{"formula": "Ge4SSe2Te", "sg": "C2/m", "xc": "DFT-HSE06", "cell volume [Å³]": 361.5, "number of formula units Z": 2}
{"formula": "BaSrBiAsO6", "sg": "R3", "xc": "SCAN", "cell volume (hexagonal axes) [Å³]": 422.6, "number of formula units Z": 3}
{"formula": "W3SnSe5Te3", "sg": "Pm", "xc": "PBE+D3(BJ)", "cell volume [Å³]": 279.1, "number of atoms in the cell": 12}
{"formula": "RbBiGeS4", "sg": "P21/c", "xc": "DFT-PBEsol", "cell volume (Z = 4) [Å³]": 751.5}
{"formula": "LiRhIn2", "sg": "Fm-3m", "xc": "r2SCAN+SOC", "cell volume [Å³]": 269.9, "number of formula units Z": 4}
{"formula": "ZrTi3O8", "sg": "I-42m", "xc": "DFT-r2SCAN", "cell volume [Å³]": 246.4, "number of atoms in the cell": 24}
{"formula": "Fe4TiSi3", "sg": "P4/mmm", "xc": "DFT-PBEsol", "cell volume (Z = 1) [Å³]": 85.32}
{"formula": "PbGeP2", "sg": "I-42d", "xc": "DFT-PBEsol", "cell volume (16 atoms) [Å³]": 367.7}
{"formula": "Hf2Nb4B2C3", "sg": "C2", "xc": "DFT-PBE", "cell volume (Z = 2) [Å³]": 288.4}
{"formula": "Sc2SnSb", "sg": "Cmcm", "xc": "optB86b-vdW", "cell volume [Å³]": 387.4, "number of formula units Z": 4}
{"formula": "BaLaAlO4", "sg": "P212121", "xc": "DFT-r2SCAN", "cell volume (Z = 4) [Å³]": 418.6}
{"formula": "KCuZnO2", "sg": "C2/m", "xc": "DFT-PBEsol", "cell volume [Å³]": 301.8, "number of formula units Z": 4}
{"formula": "Sr2Ca2Mg2As3P", "sg": "Cm", "xc": "DFT-r2SCAN", "cell volume (20 atoms) [Å³]": 522.4}
{"formula": "CsInSiO4", "sg": "R-3", "xc": "r2SCANh", "cell volume (hexagonal axes, 42 atoms) [Å³]": 825.3}
{"formula": "NaMg2Cr2F14", "sg": "C2/m", "xc": "r2SCAN+U", "cell volume (Z = 2) [Å³]": 552.9}
{"formula": "Tl3PmCl6", "sg": "P21/c", "xc": "r2SCAN+rVV10", "cell volume [Å³]": 626.2, "number of formula units Z": 2}